Simulation summary

BeCdGe2As4 (I-4); DFT (r2SCAN); Frohlich binding (hole) 3 meV; Frohlich binding (electron) 3 meV
boron carbide (Cm); DFT (r2SCAN); Frohlich binding (hole) 17 meV; Frohlich binding (electron) 21 meV